Computed values

monoclinic rubidium barium copper hydride (Rb2BaCu2H6) (C2/m) was studied in r2SCAN shifted to the HSE06 gap, where its long-wavelength limit of the optical refractive index n∞ equals 1.90, its electronic contribution to the dielectric constant equals 3.61, its refractive index n (λ = 589 nm) equals 2.03, its birefringence in the long-wavelength limit equals 0.047, its birefringence Δn at 589 nm equals 0.079 and its direct absorption onset at α = 1 μm⁻¹ equals 2.59 eV.

monoclinic magnesium vanadium oxide (Mg5VO6) (C2/m) was studied in r2SCAN+U shifted to the HSE06 gap, where its long-wavelength limit of the optical refractive index n∞ equals 1.78, its electronic contribution to the dielectric constant equals 3.16, its refractive index n (λ = 589 nm) equals 1.80, its birefringence in the long-wavelength limit equals 0.002, its birefringence Δn at 589 nm equals 0.002 and its Abbe no. equals 53.

Within r2SCAN+rVV10 shifted to the HSE06 gap, monoclinic C8H16Br2CuN8O2 (P21/c) is found to have a long-wavelength limit of the optical refractive index n∞ of 1.69, an electronic contribution to the dielectric constant of 2.87, a refractive index n (λ = 589 nm) of 1.73, a birefringence in the long-wavelength limit of 0.084, a birefringence Δn at 589 nm of 0.104 and an Abbe no. of 25.

orthorhombic radium plutonium nitride (Ra2PuN3) (Cmcm) was studied in r2SCAN shifted to the HSE06 gap, where its long-wavelength limit of the optical refractive index n∞ equals 2.95, its electronic contribution to the dielectric constant equals 8.69, its refractive index n (λ = 589 nm) equals 2.62, its birefringence in the long-wavelength limit equals 0.040, its birefringence Δn at 589 nm equals 0.656 and its direct absorption onset at α = 1 μm⁻¹ equals 1.16 eV.

rhombohedral rubidium silver bismuth chloride (RbAg2BiCl6) (R3) was studied in r2SCAN+rVV10 shifted to the HSE06 gap, where its long-wavelength limit of the optical refractive index n∞ equals 1.92, its electronic contribution to the dielectric constant equals 3.70, its refractive index n (λ = 589 nm) equals 1.98, its birefringence in the long-wavelength limit equals 0.017, its birefringence Δn at 589 nm equals 0.021 and its Abbe no. equals 23.

Within r2SCAN shifted to the HSE06 gap, monoclinic K2B12F12 (C2/c) is found to have a long-wavelength limit of the optical refractive index n∞ of 1.56, an electronic contribution to the dielectric constant of 2.44, a refractive index n (λ = 589 nm) of 1.58, a birefringence in the long-wavelength limit of 0.001, a birefringence Δn at 589 nm of 0.001 and an Abbe no. of 53.

rhombohedral terbium dysprosium nitride (Tb5Dy3N8) (R-3m) was studied in r2SCAN shifted to the HSE06 gap, where its long-wavelength limit of the optical refractive index n∞ equals 3.18, its electronic contribution to the dielectric constant equals 10.1, its refractive index n (λ = 589 nm) equals 2.87, its birefringence in the long-wavelength limit equals 0.001, its birefringence Δn at 589 nm equals 0.004 and its direct absorption onset at α = 1 μm⁻¹ equals 1.08 eV.

monoclinic KCuP2Se5 (P21/c) was studied in r2SCAN+rVV10 shifted to the HSE06 gap, where its long-wavelength limit of the optical refractive index n∞ equals 2.56, its electronic contribution to the dielectric constant equals 6.57, its refractive index n (λ = 589 nm) equals 2.82, its birefringence in the long-wavelength limit equals 0.159, its birefringence Δn at 589 nm equals 0.262 and its direct absorption onset at α = 1 μm⁻¹ equals 2.37 eV.

Within r2SCAN shifted to the HSE06 gap, ScTaCo2Sb2 (Pmn21) is found to have a long-wavelength limit of the optical refractive index n∞ of 4.04, an electronic contribution to the dielectric constant of 16.3, a refractive index n (λ = 589 nm) of 5.57, a birefringence in the long-wavelength limit of 0.025, a birefringence Δn at 589 nm of 0.285 and a direct absorption onset at α = 1 μm⁻¹ of 1.80 eV.

Within r2SCAN shifted to the HSE06 gap+SOC, Bi2Ti2O7 (Ima2) is found to have a long-wavelength limit of the optical refractive index n∞ of 2.45, an electronic contribution to the dielectric constant of 5.98, a refractive index n (λ = 589 nm) of 2.57, a birefringence in the long-wavelength limit of 0.020, a birefringence Δn at 589 nm of 0.027 and an Abbe no. of 15.

Within r2SCAN shifted to the HSE06 gap, La2MoSiO8 (P21/c) is found to have a long-wavelength limit of the optical refractive index n∞ of 2.01, an electronic contribution to the dielectric constant of 4.04, a refractive index n (λ = 589 nm) of 2.05, a birefringence in the long-wavelength limit of 0.038, a birefringence Δn at 589 nm of 0.043 and an Abbe no. of 32.

Within r2SCAN shifted to the HSE06 gap, hexagonal Dy3CuGeSe7 (P63) is found to have a long-wavelength limit of the optical refractive index n∞ of 2.82, an electronic contribution to the dielectric constant of 7.98, a refractive index n (λ = 589 nm) of 3.12, a birefringence in the long-wavelength limit of 0.036, a birefringence Δn at 589 nm of 0.088 and a direct absorption onset at α = 1 μm⁻¹ of 2.35 eV.

orthorhombic calcium copper oxide (CaCuO2) (Cmmm) was studied in r2SCAN shifted to the HSE06 gap, where its long-wavelength limit of the optical refractive index n∞ equals 2.24, its electronic contribution to the dielectric constant equals 5.00, its refractive index n (λ = 589 nm) equals 2.38, its birefringence in the long-wavelength limit equals 0.486, its birefringence Δn at 589 nm equals 0.641 and its Abbe no. equals 9.9.

Within r2SCAN shifted to the HSE06 gap+SOC, monoclinic lithium lead iodide (LiPbI3) (P21/m) is found to have a long-wavelength limit of the optical refractive index n∞ of 2.30, an electronic contribution to the dielectric constant of 5.30, a refractive index n (λ = 589 nm) of 2.54, a birefringence in the long-wavelength limit of 0.104, a birefringence Δn at 589 nm of 0.191 and a direct absorption onset at α = 1 μm⁻¹ of 2.57 eV.

monoclinic lithium thallium tin sulfide (LiTlSnS2) (C2/m) was studied in r2SCAN+rVV10 shifted to the HSE06 gap, where its long-wavelength limit of the optical refractive index n∞ equals 2.98, its electronic contribution to the dielectric constant equals 8.89, its refractive index n (λ = 589 nm) equals 3.56, its birefringence in the long-wavelength limit equals 0.330, its birefringence Δn at 589 nm equals 0.542 and its direct absorption onset at α = 1 μm⁻¹ equals 0.94 eV.

Within r2SCAN+U shifted to the HSE06 gap, CaFe4(PO4)4 (P-1) is found to have a long-wavelength limit of the optical refractive index n∞ of 1.73, an electronic contribution to the dielectric constant of 2.99, a refractive index n (λ = 589 nm) of 1.77, a birefringence in the long-wavelength limit of 0.055, a birefringence Δn at 589 nm of 0.075 and a direct absorption onset at α = 1 μm⁻¹ of 2.23 eV.

triclinic C16H17NO5 (P-1) was studied in r2SCAN+rVV10 shifted to the HSE06 gap, where its long-wavelength limit of the optical refractive index n∞ equals 1.76, its electronic contribution to the dielectric constant equals 3.08, its refractive index n (λ = 589 nm) equals 1.80, its birefringence in the long-wavelength limit equals 0.367, its birefringence Δn at 589 nm equals 0.412 and its Abbe no. equals 23.

triclinic Pd(PO4)(OH) (P-1) was studied in r2SCAN shifted to the HSE06 gap, where its long-wavelength limit of the optical refractive index n∞ equals 2.35, its electronic contribution to the dielectric constant equals 5.53, its refractive index n (λ = 589 nm) equals 2.58, its birefringence in the long-wavelength limit equals 0.101, its birefringence Δn at 589 nm equals 0.145 and its direct absorption onset at α = 1 μm⁻¹ equals 2.65 eV.

tetragonal Ac2O2Te (I4/mmm) was studied in r2SCAN shifted to the HSE06 gap+SOC, where its long-wavelength limit of the optical refractive index n∞ equals 2.37, its electronic contribution to the dielectric constant equals 5.61, its refractive index n (λ = 589 nm) equals 2.51, its birefringence in the long-wavelength limit equals 0.110, its birefringence Δn at 589 nm equals 0.175 and its direct absorption onset at α = 1 μm⁻¹ equals 2.77 eV.

Within r2SCAN+rVV10 shifted to the HSE06 gap, trigonal cesium cerium chloride (Cs2CeCl6) (P-3m1) is found to have a long-wavelength limit of the optical refractive index n∞ of 1.80, an electronic contribution to the dielectric constant of 3.22, a refractive index n (λ = 589 nm) of 1.86, a birefringence in the long-wavelength limit of 0.030, a birefringence Δn at 589 nm of 0.036 and an Abbe no. of 15.

Within r2SCAN shifted to the HSE06 gap+SOC, trigonal BiAlTeO6 (P-31c) is found to have a long-wavelength limit of the optical refractive index n∞ of 2.10, an electronic contribution to the dielectric constant of 4.41, a refractive index n (λ = 589 nm) of 2.17, a birefringence in the long-wavelength limit of 0.026, a birefringence Δn at 589 nm of 0.034 and an Abbe no. of 19.

Within r2SCAN+rVV10 shifted to the HSE06 gap, NaNpCl5 (C2/c) is found to have a long-wavelength limit of the optical refractive index n∞ of 1.73, an electronic contribution to the dielectric constant of 2.98, a refractive index n (λ = 589 nm) of 1.76, a birefringence in the long-wavelength limit of 0.078, a birefringence Δn at 589 nm of 0.085 and an Abbe no. of 28.

cubic francium lanthanum fluoride (FrLa3F10) (Fm-3m) was studied in r2SCAN shifted to the HSE06 gap+SOC, where its long-wavelength limit of the optical refractive index n∞ equals 1.56, its electronic contribution to the dielectric constant equals 2.43, its refractive index n (λ = 589 nm) equals 1.57, its Abbe no. equals 89, its direct absorption onset at α = 1 μm⁻¹ equals 8.91 eV and its calculated onset energy in excess of the band gap Eg equals 0.21 eV.

Within r2SCAN shifted to the HSE06 gap+SOC, orthorhombic barium lead telluride (BaPb2Te3) (Immm) is found to have a long-wavelength limit of the optical refractive index n∞ of 3.82, an electronic contribution to the dielectric constant of 14.6, a refractive index n (λ = 589 nm) of 4.76, a birefringence in the long-wavelength limit of 0.379, a birefringence Δn at 589 nm of 0.330 and a direct absorption onset at α = 1 μm⁻¹ of 1.13 eV.